crystal & space group & method & result \\
\hline
Be1 Ge2 P2 & F222, orthorhombic & r²SCAN+rVV10 & unit-cell volume 2204 Å³; number of formula units Z 24; volume per atom 18.37 Å³ \\
As2 Na1 Pb2 Rb1 & Cm, monoclinic & HSE06 & unit-cell volume (12 atoms) 387.3 Å³ \\
Cu1 Pt1 Sr2 & P6$_{3}$/mmc, hexagonal & r²SCAN+SOC & unit-cell volume (8 atoms) 256.8 Å³ \\
Al1 Cu2 O4 Sc1 & P$\bar{3}$m1, trigonal & PET-OMat-S (machine-learned potential) & unit-cell volume 93.18 Å³; number of atoms in the cell 8 \\
Al1 La4 Zn2 & R$\bar{3}$m, rhombohedral & HSE06 & unit-cell volume (hexagonal axes) 619.5 Å³; number of formula units Z 3 \\
Bi2 O9 Si3 & P6$_{3}$/m, hexagonal & r2SCAN & unit-cell volume (28 atoms) 385.2 Å³; volume per atom 13.76 Å³ \\
Be1 F4 Yb1 & I4$_{1}$/a, tetragonal & r2SCAN & unit-cell volume (24 atoms) 269.5 Å³; volume per atom 11.23 Å³ \\
KFe3Cl8 & C2/m & r²SCAN+U+rVV10 & unit-cell volume 617.5 Å³; number of atoms in the cell 24; volume per atom 25.73 Å³ \\
Mg1 Pd1 Zn1 Zr1 & F$\bar{4}$3m, cubic & PET-OMat-S (machine-learned potential) & unit-cell volume 281.7 Å³; number of atoms in the cell 16 \\
BaAg2SiS2Te2 & C2 & HSE06 & unit-cell volume 449.2 Å³; number of atoms in the cell 16 \\
B2 TiRu & Pm-3m & MACE-MPA-0 (machine-learned potential) & unit-cell volume 29.13 Å³; number of atoms in the cell 2; volume per atom 14.56 Å³ \\
C$_{8}$H$_{18}$N$_{2}$Te$_{4}$ & C2/m, monoclinic & r²SCAN+D3(BJ) & unit-cell volume (Z = 2) 885.1 Å³ \\